| formula | symmetry | case | theory | remark | resistivity from phonons at 300 K (in the basal plane) [μΩ cm] | resistivity from phonons at 300 K (along c) [μΩ cm] | electron-phonon coupling constant λ | electrons' mean free path at 300 K [nm] | experimental value |
|---|---|---|---|---|---|---|---|---|---|
| ScAl3 | R-3m | on the lattice of YAl3 | r²SCAN | - | 29.54 | 25.02 | 0.382 | 7.286 | - |
| NbTiB4 | P6/mmm | on the lattice of ZrTiB4 | r²SCAN | - | 7.997 | 9.116 | 0.369 | 11.61 | - |
| Ti3V3Al2C4 | P-3m1 | on the lattice of Ti3Ta3Al2C4 | PBEsol | - | 21.37 | 313.0 | 0.214 | 8.746 | - |
| YTaGa | P4/nmm | on the lattice of ScTaGa | r²SCAN | - | 21.74 | 78.68 | 0.355 | 6.381 | - |
| HfNi6Al | P-6m2 | - | r²SCAN | - | 42.13 | 20.99 | 0.220 | 8.782 | - |
| NbIrP | P-62m | on the lattice of ZrIrP | r²SCAN | doubtful | 272.3 | 163.7 | 0.837 | 1.770 | - |
| SrAgPdSi2 | I-4m2 | - | r²SCAN | - | 20.54 | 10.97 | 0.391 | 8.464 | - |
| TaMoW3 | I4mm | - | r²SCAN | - | 4.221 | 4.988 | 0.149 | 30.43 | - |
| AlB2-type ScB2 | - | - | PBEsol | - | 7.259 | 8.383 | 0.296 | 14.19 | resistivity 55 μΩ cm (293 K, approximate, read from a figure) |
| NbTi2Mo5 | I4/mmm | on the lattice of NbW2Mo5 | PBEsol | - | 9.561 | 9.260 | 0.499 | 6.791 | - |
| ZnY2 | P4/mmm | - | r²SCAN | - | 89.64 | 169.0 | 0.550 | 2.350 | - |
| Pt2Cu3Al3 | P-62m | on the lattice of Ni2Cu3Al3 | PBEsol | - | 8.839 | 11.95 | 0.289 | 14.61 | - |
| CaCdSi | P4/nmm | on the lattice of CaMgSi | r²SCAN | doubtful | 67.11 | 147.4 | 0.212 | 8.745 | - |